Computed values

With GGA-PBEsol, we obtain for TaRh in Pm-3m a mean atomic volume of 15.8 Å³/atom.
Calculations on Tl2BaMo2O8 in No. 166 with r²SCAN yield a mean Bader atomic volume of thallium of 26.5 Å³, a mean Bader atomic volume of barium of 25.0 Å³, a mean Bader atomic volume of molybdenum of 11.1 Å³ and a mean Bader atomic volume of oxygen of 16.7 Å³.
Calculations on V2Se3 in No. 2 with HSE yield a calculated lowest direct bandgap of 0.91 eV.
Calculations on Sc6ZnAl5 in No. 65 with HISS yield an electronic density of states near the Fermi level (within about 0.4 eV) of 0.337 states/eV per atom.
With HSE, we obtain for the Y–Mg complex (Y_Hf–Mg_Hf) in m-hafnia (remark: the host may rearrange around Mg_Hf–Y_Hf(+1)) an ε(0/1+) − E_v of 0.66 eV and an E_c − ε(0/1+) of 5.02 eV.
Calculations on Sr2MnSnO6 in No. 123 with r2SCAN+U yield a bulk modulus B_0 of 173 GPa.
With r²SCAN, we obtain for CePt2AlSi in No. 129 a calculated VBM–CBM gap of 0.00 eV.
With r²SCAN, we obtain for Sr2Fe2OSe2F2 in I4/mmm an average self-force constant of Sr of 101 N/m, an average self-force constant of Fe of 93 N/m, an average self-force constant of O of 121 N/m, an average self-force constant of Se of 93 N/m and an average self-force constant of F of 78 N/m.
Calculations on YRh6Zn5 in No. 71 with r²SCAN yield a width of the hyperbolic region of 0.00 eV and an interband ε_2 averaged over 800–2500 nm of 28.
With r2SCAN+rVV10, we obtain for amorphous Zn39In31Zr30 oxide (remark: a learned potential made the glass) an ε_∞ of 4.37 and a static dielectric constant ε_0 of 18.9.
Calculations on Mg14AlCr3O6(CO3)14 in R3 with r²SCAN yield a modulus of rigidity of 74 GPa and a Young's modulus (Y) of 185 GPa.
Calculations on Ba2LaGaS5 in No. 2 with HSE yield a high-frequency dielectric constant of 4.79, an index of refraction (n) of 2.19, a Δn of 0.068, a below-gap reflectance of 0.139 and an electronic part of the polarisability (α_el) of 32.9 Å³ per formula unit.
Calculations on Sr6IrZn in No. 12 with r2SCAN+rVV10 yield an elastic constant C44 of 7.3 GPa, an elastic constant C55 of 12.0 GPa, an elastic constant C66 of 7.4 GPa, an elastic constant C15 of -5.6 GPa, an elastic constant C25 of 2.0 GPa and an elastic constant C35 of -3.7 GPa.
With rev-vdW-DF2, we obtain for Bi2Te3-type diindium tritelluride a formation energy of -0.24 eV per atom. When In2Te3 (F-43m) is measured, the formation enthalpy is -191.7 kJ/mol.
With r2SCAN+rVV10, we obtain for Ca2AuBi in P4/mmm a nearest-neighbour Ca–Au distance of 3.26 Å and a nearest-neighbour Ca–Bi distance of 3.26 Å.
With r²SCAN, we obtain for Y5ScZn6 in Cmmm a maximum ρλ over the transport axes of 16.4 ×10⁻¹⁶ Ω m².
With HSE, we obtain for MgYCu2 in No. 194 (remark: doubtful: it includes the strain energy of another functional's geometry) a formation energy of -0.22 eV per atom.
With HSE06+SOC, we obtain for positive charge carriers (holes) in K5CuSb2 in No. 166 a Seebeck coefficient at 300 K and a carrier concentration of 1e+18 cm⁻³ of 502 μV K⁻¹, a Seebeck coefficient at 300 K and a carrier concentration of 1e+19 cm⁻³ of 307 μV K⁻¹, a Seebeck coefficient at 300 K and a carrier concentration of 1e+20 cm⁻³ of 141 μV K⁻¹ and a Seebeck coefficient at 300 K and a carrier concentration of 1e+21 cm⁻³ of 79 μV K⁻¹.
With r²SCAN, we obtain for ZrTi2Pt3Si3 in P3m1 (-2% biaxial strain in the (0001) plane) a harmonic average of the effective mass of holes over crystal directions of 0.635 mₑ, an elastic strain energy of 14.69 meV per atom and an average in-plane stress (σ_xx + σ_yy)/2 (tensile > 0) of -6.688 GPa.
With HSE, we obtain for CsPbCo2Cl8 in No. 148 a calculated VBM–CBM gap of 0.13 eV.
Calculations on Ca2RhIr3Sb4 in No. 115 with r²SCAN (remark: metallic, and in good metals electrons carry most of the heat) yield a B/G of 4.56, a speed of longitudinal sound waves of 4.02 km s⁻¹, a shear wave velocity of 1.66 km s⁻¹, a Debye velocity of 1.88 km s⁻¹, a Debye temperature of 201 K and an amorphous limit of the lattice thermal conductivity of 0.53 W/m-K.
Calculations on neutral Sb on the Ga site (Sb_Ga) (next to 2 As and 2 Sb) in ordered GaAs0.25Sb0.75 in No. 115 (32-atom cell, chemical potentials of the pure elements) with DFT-LDA (remark: doubtful: it includes the strain energy of another functional's geometry) yield a ΔE_f of 1.53 eV.
With r²SCAN, we obtain for ordered Ba0.5Ca0.5Si in No. 38 an elastic constant C44 of 25.3 GPa, an elastic constant C55 of 20.7 GPa and an elastic constant C66 of 46.2 GPa.
With PET-OMAD-S (machine-learned potential), we obtain for Lu3Ag2Al in No. 164 a lowest optical-branch frequency at the BZ center (negative for an imaginary mode) of 52.50 cm⁻¹.
With WC, we obtain for TiSiO4 in F-43m (+3% biaxial strain in the (001) plane) a mean atomic volume of 21.0 Å³/atom.
Calculations on PdNi4AlP in P4/mmm with SevenNet-0 (machine-learned potential) yield a modulus of rigidity (Hill average) of 52.18 GPa, a Hill-averaged Young's modulus of 142.9 GPa, a C11 of 232.8 GPa, a C12 of 186.2 GPa, a C13 of 138.6 GPa and a C33 of 250.0 GPa.
With r²SCAN, we obtain for Ba2CaPuO6 in No. 12 a hole effective mass at 19° from the c* axis of 2.9 mₑ and a m_h* (∥ b) of 5.6 mₑ.
Calculations on Cl on N's site in amorphous Si2N2O (mean over sites) with HSE (remark: this method failed its lab check in oxides; a learned potential made the glass; the carrier often lies away from the defect) yield an ε(1+/2+) − E_v of 2.12 eV, an E_c − ε(1+/2+) of 2.56 eV, an ε(0/1+) − E_v of 1.77 eV and an E_c − ε(0/1+) of 2.91 eV.
With r²SCAN, we obtain for Na2Cu(CO3)(SO4) in No. 11 an electron effective mass m_n* (density of states) of 22 mₑ, a 300 K effective density of conduction-band states N_C of 2.7e+21 per cm³, a separation between the lowest conduction band and the next one of the same spin of 0.00 eV, an energy separation to the opposite-spin conduction band minimum of 2.94 eV, a hole effective mass m_p* of 2.3 mₑ and a valence-band density-of-states effective mass of 7.2 mₑ.
Calculations on Ca2ZnNi2 in No. 71 with vdW-DF-cx yield a mean atomic volume of 18.6 Å³/atom.
Calculations on URh6In in No. 123 with r²SCAN yield a U 6d projected DOS at the Fermi level (states/eV per U atom) of 0.23, a U 5f projected DOS at the Fermi level (states/eV per U atom) of 0.64, a Rh 4d projected DOS at the Fermi level (states/eV per Rh atom) of 0.67, an In 5s projected DOS at the Fermi level (states/eV per In atom) of 0.079 and an In 5p projected DOS at the Fermi level (states/eV per In atom) of 0.17.
Calculations on BaPdO3 in No. 194 with TASK (remark: doubtful) yield a harmonic average of the effective mass of holes over crystal directions of 3.370 mₑ.